ZnCd5Se6 in C2 by r²SCAN => unit cell volume 592.8 Å³, number of atoms in the cell 24
beta-V2N in P-31m by HSE06 => unit cell volume (9 atoms) 90.70 Å³
antimony (Sb) in P6/mmm, no. 191 by revPBE => unit cell volume (1 atom) 29.54 Å³, volume per atom 29.54 Å³
skutterudite cobalt triarsenide by PBE => unit cell volume (Z = 8) 565.8 Å³, volume per atom 17.68 Å³
ScF3 in Pm-3m by BLYP => unit cell volume (Z = 1) 68.28 Å³
rubidium hexaiodoplatinate (Rb2PtI6) in Fm-3m, no. 225 by PET-MAD-S 1.6 (machine-learned potential) => unit cell volume (36 atoms) 1457 Å³, volume per atom 40.47 Å³
ScCu2Ge2 in P4/nmm, no. 129 by r²SCAN => unit cell volume (Z = 2) 157.8 Å³
LaCo9Si4 in I4/mcm, no. 140 by r²SCAN => unit cell volume (Z = 4) 693.3 Å³, volume per atom 12.38 Å³
Sc2Ti2O7 in C2/m, no. 12 by MACE-MPA-0 (machine-learned potential) => unit cell volume 297.4 Å³, number of formula units Z 2
NaAcTc2O6 in R32, no. 155 by r2SCAN+rVV10 => unit cell volume (hexagonal axes) 365.4 Å³, number of formula units Z 3, volume per atom 12.18 Å³
cubic perovskite potassium cadmium fluoride by r²SCAN => unit cell volume 84.35 Å³, number of formula units Z 1
TaNbP2 in Pmm2, no. 25 by PBEsol => unit cell volume 62.12 Å³, number of formula units Z 1, volume per atom 15.53 Å³
MgW2 in Fd-3m, no. 227 by PET-OMAD-S (machine-learned potential) => unit cell volume 424.4 Å³, number of formula units Z 8
LaOsGe3 in I4mm, no. 107 by r²SCAN => unit cell volume (Z = 2) 201.7 Å³, volume per atom 20.17 Å³
ordered Pt5In2.5Ga0.5 in P2/m, no. 10 by PET-OMat-S (machine-learned potential) => unit cell volume (16 atoms) 272.3 Å³
trigonal Se in P3221 by LDA => unit cell volume 69.25 Å³, number of atoms in the cell 3